Q: What does r2SCAN+U give for RbPuCl6 (P-31c, trigonal)?
A: The main component Vzz of the EFG tensor at Rb is 0.61 ×10²¹ V/m², the electric field gradient asymmetry η at the rubidium nucleus is 0.00, the Rb quadrupolar coupling constant CQ (absolute value) is 1.98 MHz, the position of the highest-frequency peak in the rubidium NQR spectrum is 0.989 MHz, the main component Vzz of the EFG tensor at Cl is 9.67 ×10²¹ V/m² and the electric field gradient asymmetry η at the chlorine nucleus is 0.11.

Task: estimate the r²SCAN result for Cs4AuSe (I41/amd, tetragonal).
Answer: ωp 1.17 eV, √⟨v_F²⟩ 2.57 ×10⁵ m/s, bulk resistivity × electron mean free path 99.0 ×10⁻¹⁶ Ω m², ħω_p,min 0.72 eV, maximum plasma frequency 1.34 eV and ρλ product along the best axis 77.8 ×10⁻¹⁶ Ω m²

Q: What does r2SCAN+rVV10 give for Ba5IrSb2 (Pnma, orthorhombic)?
A: The mean net atomic charge of Ba from Bader analysis is 1.13 e, the mean net atomic charge of Ir from Bader analysis is -1.97 e and the mean net atomic charge of Sb from Bader analysis is -1.85 e.

Q: What does r2SCAN+rVV10 give for cubic K(100) on a rhombohedral MgCN2(01-12) substrate (remark: this method failed a lab check: work of separation)?
A: The ideal work of separation is 0.275 J/m2.

Task: estimate the r²SCAN result for CuV3O8 (C2/m, monoclinic) (remark: doubtful).
Answer: heat of formation -2.21 eV per atom

Task: estimate the r2SCAN+rVV10 result for NaBiSeS (R3m).
Answer: valence-band separation Ev1 − Ev2 0.52 eV

Q: What does HSE06 give for Na3Li2SbO5 (C2/m, monoclinic)?
A: The theoretical band-gap energy is 4.02 eV.

Q: What does r²SCAN give for CeScGe (I4/mmm)?
A: The mean net atomic charge of Ce from Bader analysis is 1.17 e, the mean net atomic charge of Sc from Bader analysis is 0.99 e and the mean net atomic charge of Ge from Bader analysis is -2.16 e.

Task: estimate the r2SCAN+rVV10 result for CrSbSe3 (P21/m, monoclinic) (for T = 600 K).
Answer: phonon frequency below which 50% of the heat is carried 34 cm^-1 and phonon frequency below which 90% of the heat is carried 92 cm^-1

Task: estimate the r2SCAN+rVV10 with HSE06 band edges result for a tetragonal Sr2ZnN2(110)/rhombohedral KLaTe2(10-14) junction.
Answer: VBM of the film relative to the substrate -0.41 eV and CBM of the film relative to the substrate -0.75 eV

Task: estimate the r²SCAN result for Cr3Ni12Al (P4/mmm, tetragonal).
Answer: shortest Ni–Ni distance 2.48 Å, nearest-neighbour bond length d(Cr–Ni) 2.49 Å and nearest-neighbour bond length d(Ni–Al) 2.49 Å

Q: What does PBEsol give for Sc2Rh3Ga (P-3m1, trigonal)?
A: The average DOS within approximately ±0.4 eV of the Fermi level is 0.292 states/eV per atom, the arithmetic mean of the Voigt and Reuss shear moduli is 74.55 GPa, the E_Hill is 195.5 GPa, the C11 is 270.8 GPa, the C12 is 124.2 GPa and the C13 is 122.2 GPa.

Q: What does SevenNet-0 (machine-learned potential) give for a neutral vacancy on the sulfur sublattice (site 1 of 3) in Y6BS5 (C2/m, monoclinic) (36-atom supercell, referenced to the pure elements)?
A: The E_form is 4.61 eV.

Q: What does r²SCAN give for a (1 0 0)-oriented Zr2InAl surface (I-4m2, tetragonal) (t_film = 10.4 Å)?
A: The E_surf is 1.69 J/m2.

Q: What does r²SCAN give for rock-salt MgS?
A: The valence-band separation Ev1 − Ev2 is 0.00 eV.

Task: estimate the r²SCAN result for PbVSbO6 (P312).
Answer: r²SCAN bandgap excluding SOC 0.76 eV